Computed values

According to r2SCAN, the Ag-Al-Sn compound Ag4AlSn (No. 123) has a volume-normalized absorption cross section of a small nanosphere in water (400–700 nm) of 12 μm²/μm³ and a volume-normalized absorption cross section of a small nanosphere in water (700–1350 nm) of 2.6 μm²/μm³. At the r2SCAN level, AsAuSe (No. 1) shows a volume-normalized absorption cross section of a small nanosphere in water (400–700 nm) of 16 μm²/μm³ and a volume-normalized absorption cross section of a small nanosphere in water (700–1350 nm) of 3.1 μm²/μm³. At the r2SCAN level, the La-Ni-Pd-Al compound LaNiPdAl (No. 164) shows a volume-normalized absorption cross section of a small nanosphere in water (400–700 nm) of 20 μm²/μm³ and a volume-normalized absorption cross section of a small nanosphere in water (700–1350 nm) of 6.7 μm²/μm³. At the r²SCAN+rVV10 level, ordered Sr0.5Ca0.5Cu (No. 160) shows a volume-normalized absorption cross section of a small nanosphere in water (400–700 nm) of 45 μm²/μm³ and a volume-normalized absorption cross section of a small nanosphere in water (700–1350 nm) of 6.3 μm²/μm³. At the r2SCAN level, the Rh-Pt compound Rh5Pt3 (No. 65) shows a volume-normalized absorption cross section of a small nanosphere in water (400–700 nm) of 7.3 μm²/μm³ and a volume-normalized absorption cross section of a small nanosphere in water (700–1350 nm) of 1.5 μm²/μm³. According to r2SCAN, the Cu-Sn compound Cu3Sn4 (No. 166) has a volume-normalized absorption cross section of a small nanosphere in water (400–700 nm) of 10 μm²/μm³ and a volume-normalized absorption cross section of a small nanosphere in water (700–1350 nm) of 2.3 μm²/μm³. At the r2SCAN level, the Ta-Ga compound Ta5Ga3 (No. 140) shows a volume-normalized absorption cross section of a small nanosphere in water (400–700 nm) of 11 μm²/μm³ and a volume-normalized absorption cross section of a small nanosphere in water (700–1350 nm) of 4.8 μm²/μm³. At the r²SCAN+rVV10 level, Ag2GePdSe4 (No. 82) shows a volume-normalized absorption cross section of a small nanosphere in water (400–700 nm) of 17 μm²/μm³ and a volume-normalized absorption cross section of a small nanosphere in water (700–1350 nm) of 17 μm²/μm³.